crystal	symmetry	method	result
InCu2LuO4	P-6m2	DFT-r2SCAN	volume of the unit cell (Z = 2) 225.3 Å³
NiInF6	P-1	DFT-r2SCAN	volume of the unit cell 98.24 Å³; number of atoms in the cell 8; volume per atom 12.28 Å³
Sc5CO5	C2/m	DFT-r2SCAN	volume of the unit cell 262.5 Å³; number of formula units Z 2
Pd7Ni2	Fmmm	EAM (force field)	volume of the unit cell (Z = 4) 506.9 Å³; volume per atom 14.08 Å³
TaN (tantalum mononitride)	P-62m	PET-MAD-S 1.6 (machine-learned potential)	volume of the unit cell (6 atoms) 68.71 Å³
NiAuSn4	P4/mmm	DFT-r2SCAN	volume of the unit cell 136.6 Å³; number of atoms in the cell 6; volume per atom 22.76 Å³
VK3F7	P4/mbm	PBE+U	volume of the unit cell 372.5 Å³; number of formula units Z 2
Al2Fe10Sm	Immm	DFT-r2SCAN	volume of the unit cell (26 atoms) 355.2 Å³; volume per atom 13.66 Å³
AlY3Sb4	Pnma	r2SCAN+rVV10	volume of the unit cell (Z = 4) 926.4 Å³
Ge2Sn3	Imma	DFT-PBEsol	volume of the unit cell (20 atoms) 597.0 Å³
NbTa	Cmmm	DFT-r2SCAN	volume of the unit cell 72.16 Å³; number of atoms in the cell 4
Nb3Ru4In	R-3m	PET-MAD-S 1.6 (machine-learned potential)	volume of the unit cell (hexagonal axes) 387.4 Å³; number of atoms in the cell 24; volume per atom 16.14 Å³
InGa2Rh	I-4m2	DFT-HSE06	volume of the unit cell (Z = 2) 132.2 Å³
GaAlBi2	Aem2	MACE-MPA-0 (machine-learned potential)	volume of the unit cell 1050 Å³; number of formula units Z 8
WNbS2Se2	P-6m2	PBE+D3(BJ)	volume of the unit cell (6 atoms) 114.9 Å³
Hf5Sc2O13	P1	DFT-PBE	volume of the unit cell (20 atoms) 230.8 Å³; volume per atom 11.54 Å³